ErRh3Si2 [Imma], (110) surface, ending in Rh over Er
functional: r²SCAN
work function φ: 3.77 eV

TaWMo(110) surface [I4mm], 13.5 Å film
functional: GGA-PBEsol
work function φ: 4.67 eV